We ran r²SCAN on neodymium borate (NdBO3) [Pnma] and found that its C$_V$ at 50 K is 14.0 J/(mol K), its C$_V$ at 100 K is 38.0 J/(mol K), its C$_V$ at 200 K is 66.5 J/(mol K), its C$_V$ at 298 K is 82.5 J/(mol K), its C$_V$ at 600 K is 106.5 J/(mol K) and its C$_V$ at 1000 K is 117.0 J/(mol K).
When Sr$_2$TmSbO$_6$ [P2$_1$/c] is calculated with r²SCAN, the C$_V$ at 50 K is 40 J/(mol K), the C$_V$ at 100 K is 99 J/(mol K), the C$_V$ at 200 K is 168 J/(mol K), the C$_V$ at 298 K is 201 J/(mol K), the C$_V$ at 600 K is 234 J/(mol K) and the C$_V$ at 1000 K is 244 J/(mol K).
When MgPd$_5$P [P4/mmm] is calculated with r²SCAN, the C$_V$ at 50 K is 46.9 J/(mol K), the C$_V$ at 100 K is 107.1 J/(mol K), the C$_V$ at 200 K is 151.2 J/(mol K), the C$_V$ at 298 K is 163.1 J/(mol K), the C$_V$ at 600 K is 171.5 J/(mol K) and the C$_V$ at 1000 K is 173.6 J/(mol K).
We ran r²SCAN on alpha-elemental gallium (Ga) and found that its C$_V$ at 50 K is 10.2 J/(mol K), its C$_V$ at 100 K is 18.3 J/(mol K), its C$_V$ at 200 K is 22.9 J/(mol K), its C$_V$ at 298 K is 24.0 J/(mol K), its C$_V$ at 600 K is 24.7 J/(mol K) and its C$_V$ at 1000 K is 24.9 J/(mol K). Experimentally, it has a heat capacity of 26 J/(mol K) (orthorhombic, 273 to 297 K).
When Al$_4$GeO$_8$ [C2/m] is calculated with r²SCAN, the C$_V$ at 50 K is 9 J/(mol K), the C$_V$ at 100 K is 48 J/(mol K), the C$_V$ at 200 K is 144 J/(mol K), the C$_V$ at 298 K is 208 J/(mol K), the C$_V$ at 600 K is 285 J/(mol K) and the C$_V$ at 1000 K is 309 J/(mol K).
When yttrium oxyselenide (Y2O2Se) [P$\bar{3}$m1] is calculated with r²SCAN, the C$_V$ at 50 K is 19.0 J/(mol K), the C$_V$ at 100 K is 54.0 J/(mol K), the C$_V$ at 200 K is 91.5 J/(mol K), the C$_V$ at 298 K is 107.0 J/(mol K), the C$_V$ at 600 K is 119.5 J/(mol K) and the C$_V$ at 1000 K is 123.0 J/(mol K).
When SrPd$_2$Ge$_2$ [I4/mmm] is calculated with r²SCAN, the C$_V$ at 50 K is 52.5 J/(mol K), the C$_V$ at 100 K is 94.0 J/(mol K), the C$_V$ at 200 K is 115.5 J/(mol K), the C$_V$ at 298 K is 120.5 J/(mol K), the C$_V$ at 600 K is 123.5 J/(mol K) and the C$_V$ at 1000 K is 124.5 J/(mol K).
We ran r2SCAN+rVV10 on Ag2AsPS4 [P1] and found that its C$_V$ at 50 K is 66.4 J/(mol K), its C$_V$ at 100 K is 114.4 J/(mol K), its C$_V$ at 200 K is 162.4 J/(mol K), its C$_V$ at 298 K is 180.0 J/(mol K), its C$_V$ at 600 K is 194.4 J/(mol K) and its C$_V$ at 1000 K is 197.6 J/(mol K).
We ran r2SCAN+rVV10 on CdPo [F-43m] and found that its C$_V$ at 50 K is 30.8 J/(mol K), its C$_V$ at 100 K is 43.2 J/(mol K), its C$_V$ at 200 K is 48.0 J/(mol K), its C$_V$ at 298 K is 49.0 J/(mol K), its C$_V$ at 600 K is 49.6 J/(mol K) and its C$_V$ at 1000 K is 49.8 J/(mol K).
When defect chalcopyrite cadmium aluminum selenide (CdAl2Se4) [I$\bar{4}$] is calculated with r2SCAN+rVV10, the C$_V$ at 50 K is 56.7 J/(mol K), the C$_V$ at 100 K is 103.6 J/(mol K), the C$_V$ at 200 K is 144.9 J/(mol K), the C$_V$ at 298 K is 159.6 J/(mol K), the C$_V$ at 600 K is 170.8 J/(mol K) and the C$_V$ at 1000 K is 172.9 J/(mol K).
When BaLa$_2$Sc$_2$O$_7$ [P4$_2$/mnm] is calculated with r²SCAN, the C$_V$ at 50 K is 47 J/(mol K), the C$_V$ at 100 K is 119 J/(mol K), the C$_V$ at 200 K is 209 J/(mol K), the C$_V$ at 298 K is 248 J/(mol K), the C$_V$ at 600 K is 284 J/(mol K) and the C$_V$ at 1000 K is 294 J/(mol K).
We ran r²SCAN on Ti2GeC MAX phase [P63/mmc] and found that its C$_V$ at 50 K is 12.0 J/(mol K), its C$_V$ at 100 K is 34.8 J/(mol K), its C$_V$ at 200 K is 64.8 J/(mol K), its C$_V$ at 298 K is 79.2 J/(mol K), its C$_V$ at 600 K is 93.6 J/(mol K) and its C$_V$ at 1000 K is 97.6 J/(mol K).
When Sb4Se3 [R-3m] is calculated with r2SCAN+rVV10, the C$_V$ at 50 K is 91.0 J/(mol K), the C$_V$ at 100 K is 142.8 J/(mol K), the C$_V$ at 200 K is 165.2 J/(mol K), the C$_V$ at 298 K is 170.1 J/(mol K), the C$_V$ at 600 K is 173.6 J/(mol K) and the C$_V$ at 1000 K is 174.3 J/(mol K).
When alpha-strontium dibromide (SrBr2) is calculated with r2SCAN+rVV10, the C$_V$ at 50 K is 40.8 J/(mol K), the C$_V$ at 100 K is 62.7 J/(mol K), the C$_V$ at 200 K is 71.4 J/(mol K), the C$_V$ at 298 K is 73.2 J/(mol K), the C$_V$ at 600 K is 74.4 J/(mol K) and the C$_V$ at 1000 K is 74.7 J/(mol K). Experimentally, it has a heat capacity of 76.5 J/(mol K) (298.15 K).
We ran r2SCAN+rVV10 on NiAs-type ScTe [P63/mmc] and found that its C$_V$ at 50 K is 17.0 J/(mol K), its C$_V$ at 100 K is 34.6 J/(mol K), its C$_V$ at 200 K is 45.0 J/(mol K), its C$_V$ at 298 K is 47.6 J/(mol K), its C$_V$ at 600 K is 49.4 J/(mol K) and its C$_V$ at 1000 K is 49.6 J/(mol K).
When YCo4B4 [P42/nmc] is calculated with r²SCAN, the C$_V$ at 50 K is 18.9 J/(mol K), the C$_V$ at 100 K is 68.4 J/(mol K), the C$_V$ at 200 K is 137.7 J/(mol K), the C$_V$ at 298 K is 172.8 J/(mol K), the C$_V$ at 600 K is 208.8 J/(mol K) and the C$_V$ at 1000 K is 218.7 J/(mol K).